First-principles data

| Formula | Space group | System | observed | Method | Remark | Result |
|---|---|---|---|---|---|---|
| Zr2Co2Zn intermetallic | Immm, orthorhombic | - | - | r²SCAN | metallic, and in good metals electrons carry most of the heat | B/G 2.91; longitudinal sound velocity v_L 5.18 km s⁻¹; shear sound velocity 2.51 km s⁻¹; average sound speed v_avg 2.82 km s⁻¹; Debye characteristic temperature 335 K; minimum lattice thermal conductivity κ_min 0.90 W/m·K |
| cesium lithium niobium oxide (CsLi6NbO6) | R-3m, rhombohedral | - | - | HSE | - | largest principal value of the lattice thermal conductivity tensor at 300 K (HSE06, phonon BTE) 5.16 W/m·K |
| tetragonal BaTe3 (100) grown on rhombohedral Sr3P2O8 (0001) | - | - | - | r2SCAN+rVV10 | - | interface separation energy 0.21 J m⁻²; d_min (film–substrate) 3.14 angstrom; interface dipole 0.63 eV |
| lithium zinc tin selenide (Li2ZnSnSe4) | Pc, monoclinic | missing tin atom | - | HSE | - | charge-state transition level (-3/-2) referenced to the VBM 2.53 eV; charge-state transition level (-3/-2) under the CBM 0.04 eV |
| Ir3Nb on amorphous ZrO2 | - | - | - | r2SCAN with HSE06 band edges | a learned potential made the glass; doubtful | hole Schottky barrier 3.40 eV |
| Sc4MnAg3 intermetallic | P4/mmm, tetragonal | - | - | r²SCAN | - | cell volume per atom 19.8 A^3/atom |
| TiW2C2 | Immm | - | - | r2SCAN+D3(BJ) | - | average DOS within approximately ±0.2 eV of the Fermi level 0.393 states/eV per atom; ħω_p (directional average) 4.828 eV; ρ_0λ averaged over transport directions 11.52 10⁻¹⁶ Ω m² |
| KSb3Se8Sm2 | Pnma, orthorhombic | - | - | r2SCAN+rVV10 | - | cell volume per atom 27.1 A^3/atom |
| manganese gallium chloride (MnGa2Cl8) | Pc, monoclinic | - | - | r2SCAN+U+rVV10 | - | J_s 0.21 T |
| manganese rhodium phosphide (MnRhP) | Pnma, orthorhombic | - | - | r2SCAN + SOC | - | m_orb(Rh) for M ∥ b 0.010 μ_B; m_orb(P) for M ∥ b 0.001 μ_B; orbital magnetic moment of phosphorus with spins along the a axis 0.002 μ_B |
| Cl2HoI | C2/m, monoclinic | - | - | HSE | 4f levels left out | theoretical bandgap 4.46 eV |
| barium zinc oxide (Ba2ZnO3) | C2/c, monoclinic | zinc self-interstitial | - | r2SCAN with HSE06 band edges | further charges may be stable | zero-phonon transition energy for hole capture by the q = 0 defect 2.50 eV; Franck–Condon shift for hole capture at charge 0 1.11 eV; vertical emission energy for radiative hole capture by the 0 state 1.39 eV; emission FWHM at 300 K for hole capture in charge state 0 0.60 eV |
| FrCs3Br4 | Cmmm | - | - | PET-MAD-S 1.6 (machine-learned potential) | - | enthalpy of formation -2.08 eV/atom |
| CuO6Ra2Te | C2/m, monoclinic | - | - | r2SCAN+U | - | energy above the convex hull 0.0 meV/atom; theoretical density 8.24 g cm⁻³; heat of formation with spin-orbit effects included -2.020 eV/atom |
| Au3Bi2Ge | Imm2, orthorhombic | - | - | r²SCAN | - | density of states at the Fermi level with spin-orbit coupling 0.44 per eV per atom |
| CuAl intermetallic | P6/mmm, hexagonal | keeping the NiAl lattice | - | MACE-MPA-0 (machine-learned potential) | - | minimum optical phonon frequency ω_min at the Γ point (imaginary modes negative) -53.68 cm-1 |
| Cu7Ag intermetallic | Fm-3m, cubic | - | - | rev-vdW-DF2 | - | enthalpy of formation 0.05 eV/atom |
| Li2SrTa2O7 | I4/mmm | - | - | r²SCAN | - | conduction-band Fröhlich electron–phonon coupling constant 2.34; electron-polaron binding energy E_b 187 meV; polaron effective mass m*_p (electron) 1.0 m₀; mean longitudinal optical phonon energy 78 meV |
| SrPd4Te2 | P42/mnm | - | - | r²SCAN | - | mean interband ε″ (800–2500 nm) 19 |
| molybdenum nitride (MoN) | P-6m2, hexagonal | - | - | GGA-PBEsol | - | resistivity ρ at 300 K 19.8 uOhm cm |
| nickel cobalt germanide (NiCo2Ge2) | P4/mbm, tetragonal | keeping the PdCo2Ge2 lattice | - | r²SCAN | - | ⟨d_NN⟩ 2.418 angstrom; average of the 14 shortest interatomic distances from the Ni site 2.820 angstrom |
| Mg5Au4Zn2 intermetallic | C2/m, monoclinic | - | - | r²SCAN | - | product of resistivity and electron mean free path along the least favourable axis 16.5 ×10⁻¹⁶ Ω m² |
| SSe2 | C2, monoclinic | - | - | r2SCAN+rVV10 shifted to the HSE06 gap | - | theoretical absorption onset relative to the band gap 0.22 eV; direct optical absorption onset E_onset at 10 μm⁻¹ 2.46 eV; absorption coefficient at 589 nm from direct transitions 0.00 per μm; photovoltaic efficiency limit of a 0.5 μm film from direct optical transitions 15.3 % |
| L10 NiPt | P4/mmm, tetragonal | - | NiPt (disordered, Fm-3m): saturation moment per atom = 0.25 μB (disordered, vibrating sample magnetometer) | r2SCAN + SOC | - | anisotropy field B_a 15 T; dimensionless magnetic hardness (κ) 3.64; theoretical maximum energy product 67 kJ/m³; spin magnetization μ₀M 0.58 T |